1. V2WSi6 [C222]: r2SCAN 3d-projected local density of states at the Fermi level per eV per vanadium atom 1.07, 5d-projected local density of states at the Fermi level per eV per tungsten atom 0.51, 3p-projected local density of states at the Fermi level per eV per silicon atom 0.068
2. C16H34Cu2N8O2PtS4 [P-1]: r2SCAN+rVV10 m<sub>e</sub>* (DOS) 7.5 m₀, effective density of states at the conduction band edge at 300 K 5.1e+20 per cm³, separation between the lowest conduction band and the next one of the same spin 0.12 eV, energy separation to the opposite-spin conduction band minimum 0.24 eV, effective mass of holes 17 m₀, hole DOS effective mass 6.6 m₀
3. θ-Al<sub>2</sub>O<sub>3</sub>, migration of the antimony interstitial, +5 charge state: r2SCAN ΔE<sub>m</sub> ([0 1 0] direction) 2.69 eV, upper-bound migration barrier for 2D percolation within the (1 0 0) plane 3.34 eV, activation barrier for 3D migration (upper bound) 3.50 eV
4. Y2Au4ZnAl3 [P-4m2]: r2SCAN g(E<sub>F</sub>) 0.45 per eV per atom
5. CrLaPoO<sub>6</sub> [P-31c, no. 163]: r2SCAN spacing between the uppermost valence band and the next one of like spin 0.00 eV
6. CaLi<sub>2</sub>Na<sub>2</sub>P<sub>2</sub> [R-3m, no. 166], -1.6% uniaxial strain along [1-100]: HSE06 computed electronic band gap 1.83 eV
7. AlFe<sub>8</sub>Ta<sub>2</sub>Ti [P3m1, no. 156]: r2SCAN volume 13.2 Å³ per atom
8. AgBa<sub>4</sub>Ge<sub>3</sub> [Pmm2, no. 25]: r2SCAN worst-axis resistivity scaling figure of merit ρ<sub>0</sub> × λ 308 ×10⁻¹⁶ Ω m², transport spin polarization P<sub>t</sub> -40 %
9. CrV<sub>8</sub> [I4/mmm, no. 139]: HSE06 density of states within about 0.2 eV of the Fermi energy 1.126 states/eV per atom
10. NaInSbH [P63mc]: PBEsol volume 24.2 Å³ per atom
11. SnAlSe<sub>2</sub> [I4/mcm, no. 140]: HSE06 + spin-orbit coupling thermopower S (undoped, T = 300 K) -3 μV/K, thermopower S (undoped, T = 600 K) -4 μV/K, thermopower S (undoped, T = 900 K) -5 μV/K
12. CaZnIn4 [Cmcm]: r2SCAN g(E<sub>F</sub>) 0.36 per eV per atom
13. Zr3CoIr2Al3 [P-62m]: r2SCAN 4d-projected local density of states at the Fermi level per eV per zirconium atom 0.48, 3d-projected local density of states at the Fermi level per eV per cobalt atom 0.65, 5d-projected local density of states at the Fermi level per eV per iridium atom 0.27, 3p-projected local density of states at the Fermi level per eV per aluminum atom 0.29
14. Ti<sub>3</sub>PtSe<sub>6</sub> [R-3, no. 148]: r2SCAN ε<sub>2</sub>^inter(3 eV) 10, ε<sub>2</sub>^inter(5 eV) 7.8
15. spodumene (AlLiSi<sub>2</sub>O<sub>6</sub>): r2SCAN mean Li Bader volume 3.4 Å3, mean Al Bader volume 3.2 Å3, mean Si Bader volume 2.7 Å3, mean O Bader volume 14.2 Å3
16. TaNbPt2 [C2/m]: r2SCAN density of states within about 0.2 eV of the Fermi energy 0.770 states/eV per atom
17. PtSc<sub>2</sub> [Pnma, no. 62]: r2SCAN reflectance (λ = 450 nm) 38 %, reflectance (λ = 550 nm) 49 %, reflectance (λ = 633 nm) 53 %, reflectance (λ = 650 nm) 53 %
18. Sn<sub>3</sub>La<sub>10</sub>Sb<sub>3</sub> [P-62m, no. 189]: r2SCAN density of states within about 0.4 eV of the Fermi energy 0.975 states/eV per atom
19. Al<sub>2</sub>ScCON [R-3m, no. 166]: r2SCAN + spin-orbit coupling (remark: The undoped crystal's own electrons and holes change the coefficient by 10 μV/K or more up to 10¹⁹ per cm³ at 600 K and up to 10²⁰ at 900 K, and the second set's often at heavier doping and lower temperature too. Those values hang on the gap, and on giving electrons and holes the same relaxation time. r2SCAN usually makes a gap too narrow. HSE06 gives these bands a gap of 1.08 eV) thermopower S (undoped, T = 300 K) 361 μV/K, thermopower S (undoped, T = 600 K) 219 μV/K, thermopower S (undoped, T = 900 K) 152 μV/K
20. YSr<sub>4</sub>Se<sub>5</sub> [I4/m, no. 87]: r2SCAN+rVV10 electric field gradient V<sub>zz</sub> at Sr 1.90 ×10²¹ V/m², quadrupole asymmetry parameter for strontium 0.06, unsigned quadrupole coupling constant (QCC) of Sr 14.0 MHz, highest ν<sub>NQR</sub>(Sr) 2.34 MHz, electric field gradient V<sub>zz</sub> at Y 4.76 ×10²¹ V/m², quadrupole asymmetry parameter for yttrium 0.00
21. Pu<sub>2</sub>YNa<sub>3</sub>Se<sub>6</sub> [C2/m, no. 12]: r2SCAN+rVV10 shifted to the HSE06 gap refractive index at 589 nm nearly normal to the ab plane 2.27, RI at 589 nm (vibration direction 6° from a) 2.55, refractive index at 589 nm for light polarized along b 2.60
22. Nb<sub>3</sub>CrSe<sub>6</sub> [P1, no. 1]: r2SCAN stiffness coefficient c<sub>11</sub> 122 GPa, stiffness coefficient c<sub>12</sub> 40.4 GPa, stiffness coefficient c<sub>13</sub> 34.2 GPa, stiffness coefficient c<sub>22</sub> 128 GPa, stiffness coefficient c<sub>23</sub> 37.6 GPa, stiffness coefficient c<sub>33</sub> 99.5 GPa
23. HfLa<sub>6</sub>PbO<sub>12</sub> [R-3, no. 148]: HSE06 computed electronic band gap 4.03 eV
24. OsSrBa<sub>2</sub>O<sub>6</sub> [I4/m, no. 87]: r2SCAN formation energy -2.45 eV per atom
25. AlGa<sub>7</sub>S<sub>8</sub> [P3m1, no. 156], +0.5% uniaxial strain along [11-20]: r2SCAN+D3(BJ) frequency of the lowest Γ-point optical mode (negative values denote imaginary frequencies) 15.37 cm^-1
26. rhombohedral MnNiLa<sub>2</sub>O<sub>6</sub>: r2SCAN+U shifted to the HSE06 gap n<sub>∞</sub> 2.38, ε<sub>∞</sub> 5.68, optical constant n at 589 nm 2.53, Δn (long-wavelength limit) 0.044, refractive-index anisotropy at 589 nm 0.047, V<sub>d</sub> 11
27. wurtzite CdS, started as wurtzite: WC (remark: doubtful: it includes the strain energy of another functional's geometry) relative energy E<sub>rel</sub> (reference: P3m1 structure) -2.04 meV atom⁻¹
28. Ca2Pt6GaB [R-3m]: r2SCAN ε<sub>2</sub>^inter(0.5 eV) 27, ε<sub>2</sub>^inter(0.75 eV) 22, ε<sub>2</sub>^inter(1 eV) 19, ε<sub>2</sub>^inter(1.25 eV) 24, ε<sub>2</sub>^inter(1.5 eV) 28, ε<sub>2</sub>^inter(2 eV) 19
29. Ga<sub>3</sub>Sr<sub>3</sub>N<sub>5</sub> [P-1, no. 2]: r2SCAN low-frequency dielectric constant 16.9
30. AlCeLi<sub>2</sub>H<sub>8</sub> [P-1, no. 2]: r2SCAN shortest Al–H bond length 1.69 angstrom, shortest Li–H bond length 1.80 angstrom, shortest Ce–H bond length 2.36 angstrom
31. La2Ge2Se [R-3m]: r2SCAN+rVV10 absorption cross section per particle volume (C<sub>abs</sub>/V) for a small sphere immersed in water, 400 to 700 nm 23 μm²/μm³, absorption cross section per particle volume (C<sub>abs</sub>/V) for a small sphere immersed in water, 700 to 1350 nm 5.1 μm²/μm³
32. PdIrRhFe [P4mm, no. 99]: r2SCAN (remark: metallic, and in good metals electrons carry most of the heat) bulk modulus divided by modulus of rigidity 2.10, longitudinal sound velocity 5.28 km/s, transverse sound velocity 2.85 km/s, average sound velocity 3.18 km/s, Debye temperature 394 K, minimum lattice thermal conductivity κ<sub>min</sub> 1.1 W/mK